{"compound": "SnAuPdLa", "space_group": "P-6m2", "system": "Mössbauer hyperfine parameters of 119Sn", "method": "r²SCAN", "Sn IS vs. CaSnO3 or SnO2 [mm/s]": 1.82, "Mössbauer quadrupole splitting of tin [mm/s]": -0.86, "principal EFG component Vzz at the Sn site [×10²¹ V/m²]": 10.4, "asymmetry parameter of the electric field gradient at Sn": 0.00}
{"compound": "SnTl2KBr6", "space_group": "P21/c", "system": "Mössbauer hyperfine parameters of 119Sn", "method": "r2SCAN+rVV10", "Sn IS vs. CaSnO3 or SnO2 [mm/s]": 2.82, "Mössbauer quadrupole splitting of tin [mm/s]": -0.06, "principal EFG component Vzz at the Sn site [×10²¹ V/m²]": 0.73, "asymmetry parameter of the electric field gradient at Sn": 0.55}
{"compound": "SnLiNa2Br6", "space_group": "R3", "system": "Mössbauer hyperfine parameters of 119Sn", "method": "r2SCAN+rVV10", "Sn IS vs. CaSnO3 or SnO2 [mm/s]": 2.84, "Mössbauer quadrupole splitting of tin [mm/s]": -0.01, "principal EFG component Vzz at the Sn site [×10²¹ V/m²]": 0.154, "asymmetry parameter of the electric field gradient at Sn": 0.00}
{"compound": "SnPd12Mg3", "space_group": "P4/mmm", "system": "Mössbauer hyperfine parameters of 119Sn", "method": "r²SCAN", "Sn IS vs. CaSnO3 or SnO2 [mm/s]": 1.68, "Mössbauer quadrupole splitting of tin [mm/s]": 0.08, "principal EFG component Vzz at the Sn site [×10²¹ V/m²]": -0.91, "asymmetry parameter of the electric field gradient at Sn": 0.00}